Simulation summary

Within r2SCAN+rVV10, X2-Y2SiO5 in C2/c is found to have a unit-cell volume of 846.1 Å³ and a number of formula units Z of 8. InCuAl2O4 in P-6m2 was studied in GGA-PBEsol, where its unit cell volume (8 atoms) equals 86.77 Å³ and its volume per atom equals 10.85 Å³.